Calculations on Zr3WSSe7 (Pm) with mTASK yield a theoretical band-gap energy of 0.0 eV.
Calculations on α-RbN3 (I4/mcm) with BEEF-vdW yield a theoretical band-gap energy of 4.2 eV.